Computed values

Ni2Ag3Cu2Ga [Pmmm] by PET-MAD-S 1.6 (machine-learned potential) => volume of the unit cell 109.4 Å³, number of formula units Z 1
In [I4/mmm] by revTPSS => volume of the unit cell 50.22 Å³, number of atoms in the cell 2
TaK3F8 [P63mc, #186] by r²SCAN => volume of the unit cell 366.0 Å³, number of atoms in the cell 24, volume per atom 15.25 Å³
ThScGe2 [Pmmn] by r²SCAN => volume of the unit cell 181.4 Å³, number of atoms in the cell 8
AlCu7Ag8 [P3m1, #156] by EAM (force field) => volume of the unit cell 242.2 Å³, number of atoms in the cell 16, volume per atom 15.14 Å³
ScHTeSe [Cmc21] by HSE06+D3 => volume of the unit cell (Z = 4) 390.8 Å³
PbBeS2 [Pmc21, #26] by vdW-DF3-opt1 => volume of the unit cell (Z = 2) 178.8 Å³
CdPt5As [P4/mmm, #123] by PBE => volume of the unit cell (7 atoms) 117.5 Å³, volume per atom 16.78 Å³